Simulation summary

| crystal | space group | case | functional | remark | result |
|---|---|---|---|---|---|
| Co5Ge | C2/m | - | DFT (r2SCAN) | - | volume 11.2 Å³ per atom |
| Ca2YTe3 | Immm | - | r2SCAN+rVV10 | - | elastic constant (C44) 20.7 GPa; elastic constant (C55) 54.8 GPa; elastic constant (C66) 20.8 GPa |
| Ba₆BiI₃Po₂ | C2/m, #12 | - | r2SCAN+rVV10 | - | calculated band gap with spin-orbit coupling 0.00 eV |
| NaLaP4O12 | P21/c | - | hybrid DFT (HSE06) | - | calculated band gap 7.72 eV |
| SnGeSe2 | Pmc21 | at 600 K | r2SCAN+rVV10 | - | frequency below which heat is carried in 100 nm grains (50%) 45 cm-1; frequency below which heat is carried in 100 nm grains (90%) 102 cm-1 |
| TiPN3 | Amm2 | - | DFT (r2SCAN) | - | highest phonon frequency 1192 cm-1; highest longitudinal phonon frequency at gamma 1174 cm-1; mean phonon frequency 524 cm-1; Debye temperature of the mean phonon frequency 1006 K; widest phonon gap 0 cm-1; zero point energy 97.5 meV/atom |
| Cl₆PaSr | R-3, #148 | - | r2SCAN+rVV10 | - | gap slope with pressure -12.0 meV/GPa; calculated gap slope with log volume 0.22 eV; calculated least direct gap slope with log volume 0.22 eV; log moment slope with log volume 0.02; hydrostatic bulk modulus 18.3 GPa |
| interface between amorphous B₂O₃ and SiGe | - | - | r2SCAN with hybrid band edges | a learned potential made the glass; this method failed its lab check | electron barrier 4.162 eV; hole barrier 5.341 eV |
| BiCaO₆Pu | P-31c, #163 | - | r2SCAN+U | - | nearest neighbours (Pu–O) 2.01 Å; nearest neighbours (Bi–O) 2.34 Å; nearest neighbours (Ca–O) 2.42 Å |
| TiTaC2 | P2/m | V substituting for Ti (site 2 of 2), 1 in 6 | DFT (r2SCAN) | - | substitution energy 1.37 eV |
| K₂Se₅Sn₂ | C2/c, #15 | - | r2SCAN+rVV10 | - | bulk over shear modulus 1.98; longitudinal sound speed 3.12 km/s; transverse sound speed 1.72 km/s; mean sound speed 1.91 km/s; Debye temperature 184 K; minimum lattice thermal conductivity 0.38 W/(m K) |
| Au₂BiPb | Amm2, #38 | - | DFT (r2SCAN) | - | states at the Fermi level per eV per atom of its element (Au 5d) 0.094; states at the Fermi level per eV per atom of its element (Pb 6s) 0.051; states at the Fermi level per eV per atom of its element (Pb 6p) 0.52; states at the Fermi level per eV per atom of its element (Bi 6s) 0.027; states at the Fermi level per eV per atom of its element (Bi 6p) 0.61 |
| AlGd₂I₂Si | P3m1, #156 | - | r2SCAN+rVV10 | - | field gradient Vzz (Al) -1.42 ×10²¹ V/m²; field gradient's asymmetry (Al) 0.04; quadrupole coupling size (Al) 5.04 MHz; highest NQR line (Al) 1.51 MHz; field gradient Vzz (Si) -0.78 ×10²¹ V/m²; field gradient's asymmetry (Si) 0.03 |
| CePr₂Rb₃Se₆ | C2/m, #12 | - | r2SCAN+rVV10 | 4f levels left out | energy above hull 0.0 meV/atom; density 4.86 g/cm³; net moment without the 4f moments of Pr 1 μB per formula unit |
| Ba2LaTi3H3O6 | P63/mmc | no spin | DFT (r2SCAN) | - | volume 12.9 Å³ per atom |
| Au₃Bi₄Sm₃ | I-43d, #220 | - | r2SCAN+rVV10 | - | nearest neighbours (Au–Bi) 2.86 Å; nearest neighbours (Sm–Au) 3.10 Å |
| C₆H₁₅NO₄ | C2, #5 | - | hybrid DFT (HSE06) | - | calculated band gap 6.39 eV |
| Mo₄Si₃V | I4/mcm, #140 | - | DFT (r2SCAN) | - | mean Bader charge (V) 0.79 e; mean Bader charge (Mo) 0.31 e; mean Bader charge (Si) -0.68 e |
| MgZnSe2 | Pmc21 | (010) surface, 21.3 Å film | DFT (r2SCAN) | - | surface electron affinity 3.55 eV |
| NaNdSeS | R3m | - | r2SCAN+rVV10 | - | hole mass (in the ab plane) 1.0 m_e; hole mass (along c) 1.9 m_e |
| Hf5Bi4 | P63/mcm | - | DFT (r2SCAN) | - | volume 23.4 Å³ per atom |
| IrAsS4 | C2/m | - | r2SCAN with spin–orbit coupling | The undoped crystal's own electrons and holes change the coefficient by 10 μV/K or more up to 10¹⁹ per cm³ at 600 K and up to 10²⁰ at 900 K, and the second set's often at heavier doping and lower temperature too. Those values, of which some even have their sign reversed, hang on the gap, and on giving electrons and holes the same relaxation time. r2SCAN usually makes a gap too narrow. HSE06 gives these bands a gap of 0.91 eV | undoped carriers of each sign (300 K) 2.1e+16 per cm³; undoped carriers of each sign (600 K) 2.2e+18 per cm³; undoped carriers of each sign (900 K) 1.5e+19 per cm³ |
| OSc₂ | P-3m1, #164 | - | vdW-DF-cx | without LO-TO splitting | highest zone-center phonon 416 cm⁻¹ |
| P6/mmm MgB2(10-11) on Fm-3m MgO(100) | - | - | r2SCAN+rVV10 | - | shortest distance across 1.70 Å; interface dipole 1.91 eV |